Within HSE06, Ni2Sc7Te2 [#44] is found to have a volume per atom of 21.5 Å³ per atom.